compound	symmetry	system	functional	remark	result
PbTiO4	I41md	conduction electrons	r2SCAN + spin-orbit coupling	-	thermopower S with 1e+18 carriers/cm³ at 900 K -640 μV/K; thermopower S with 1e+19 carriers/cm³ at 900 K -442 μV/K; thermopower S with 1e+20 carriers/cm³ at 900 K -252 μV/K; thermopower S with 1e+21 carriers/cm³ at 900 K -107 μV/K
Bi4SnTe7	P-3m1	conduction electrons	r2SCAN + spin-orbit coupling	The undoped crystal's own electrons and holes change the coefficient by 10 μV/K or more up to 10¹⁹ per cm³ at 300 K, up to 10²⁰ at 600 K and up to 10²⁰ at 900 K, and the second set's often at heavier doping and lower temperature too. Those values, of which some even have their sign reversed, hang on the gap, and on giving electrons and holes the same relaxation time. r2SCAN usually makes a gap too narrow. HSE06 gives these bands a gap of 0.06 eV	thermopower S with 1e+20 carriers/cm³ at 900 K -84 μV/K